{"compound": "monoclinic ZrO2", "system": "V(Zr)–F(O) center", "method": "PBE0", "remark": "the host may rearrange around F_O–v_Zr(+1); the host may rearrange around F_O–v_Zr(0); F_O–v_Zr can rearrange into a lower defect", "transition level above valence band (+1/0) [eV]": 1.81}
{"compound": "antifluorite CoLi6O4", "method": "r2SCAN+U", "electron mass (in the ab plane) [m_e]": 3.2, "electron mass (along c) [m_e]": 3.8}
{"compound": "ZnRbBP2O8", "space_group": "No. 2", "method": "r2SCAN", "elastic constant (C24) [GPa]": 5.4, "elastic constant (C25) [GPa]": -3.8, "elastic constant (C26) [GPa]": 4.6, "elastic constant (C34) [GPa]": -10.6, "elastic constant (C35) [GPa]": 9.3, "elastic constant (C36) [GPa]": -5.8}
{"compound": "ilmenite-type TiSnO3", "space_group": "R-3", "system": "Cr on Ti's site", "method": "r2SCAN+rVV10 with HSE06 band edges", "remark": "further charges may be stable", "unpaired electrons (charge -1)": 3}
{"compound": "CaLaPtGa", "space_group": "Amm2", "method": "r2SCAN", "nearest neighbours (Pt–Ga) [Å]": 2.66, "nearest neighbours (La–Pt) [Å]": 3.08, "nearest neighbours (Ca–Ga) [Å]": 3.09}
{"compound": "Pt3Ge", "space_group": "No. 140", "method": "r2SCAN", "remark": "doubtful: the average over energy may be far from the value at the Fermi level itself, and can even change the other way", "density of states within about 0.2 eV of the Fermi level [states/eV per atom]": 0.239}
{"compound": "IrLa4Te2Se", "space_group": "No. 10", "method": "r2SCAN+rVV10", "resistivity times mean free path along worst axis [×10⁻¹⁶ Ω m²]": 40.7}
{"compound": "YSc3O6", "space_group": "P21/m", "system": "holes", "method": "HSE06 with spin–orbit coupling", "Seebeck coefficient at 300 K (doping 1e+18 per cm³) [μV/K]": 560, "Seebeck coefficient at 300 K (doping 1e+19 per cm³) [μV/K]": 363, "Seebeck coefficient at 300 K (doping 1e+20 per cm³) [μV/K]": 176, "Seebeck coefficient at 300 K (doping 1e+21 per cm³) [μV/K]": 39}
{"compound": "Pt3MnBa2Sb4", "space_group": "No. 115", "method": "r2SCAN with spin–orbit coupling", "magnetic anisotropy constant [MJ/m³]": 0.075, "magnetic anisotropy energy [meV per magnetic atom]": 0.11, "spin magnetisation [T]": 0.20}
{"compound": "Ge4As2Te7", "space_group": "No. 166", "system": "electrons in the conduction band", "method": "r2SCAN with spin–orbit coupling", "remark": "The undoped crystal's own electrons and holes change the coefficient by 10 μV/K or more up to 10¹⁹ per cm³ at 300 K, up to 10²⁰ at 600 K and up to 10²⁰ at 900 K, and the second set's often at heavier doping and lower temperature too. Those values, of which some even have their sign reversed, hang on the gap, and on giving electrons and holes the same relaxation time. r2SCAN can close a real gap", "Seebeck coefficient at 300 K (doping 1e+19 per cm³) [μV/K]": -170, "Seebeck coefficient at 300 K (doping 1e+20 per cm³) [μV/K]": -106, "Seebeck coefficient at 300 K (doping 1e+21 per cm³) [μV/K]": -54}
{"compound": "Ag3TiF7", "space_group": "R3m", "method": "r2SCAN", "highest polar longitudinal frequency [cm-1]": 580}
{"compound": "a-In0.5Hf0.3Ga0.2O1.65", "method": "r2SCAN+rVV10", "remark": "a learned potential made the glass; this method failed its lab check; its conductivities tend to be low", "Allen-Feldman thermal conductivity at 300 K [W/(m K)]": 0.765, "thermal diffusivity at 300 K [mm²/s]": 0.310}
{"compound": "Ba2Cs2O3", "space_group": "No. 166", "method": "r2SCAN", "bulk modulus [GPa]": 19}
{"compound": "ZnPtMnCr", "space_group": "No. 216", "method": "r2SCAN", "volume [Å³ per atom]": 14.2}
{"compound": "KNaSrSn", "space_group": "F-43m", "method": "PBEsol", "energy of formation [eV per atom]": -0.30}
{"compound": "In2BiSbS6", "space_group": "Pmn21", "method": "r2SCAN", "lowest optical phonon at the zone centre (negative if imaginary) [cm⁻¹]": 22.91}